Simulation summary

tetragonal Ti3YBa2O8 (space group P4/mmm, tetragonal) was studied in PBEsol+DMFT at 600 K, paramagnetic, where its mass enhancement m*/m from DFT+DMFT equals 1.4, its γ_DMFT per f.u. equals 15.3 mJ/(mol K²), its largest instantaneous local magnetic moment along one axis from DMFT equals 1.40 μB, its max. long-lived local moment mz (DMFT, PM phase) equals 0.3 μB and its paramagnetic DMFT band gap equals 0.0 eV.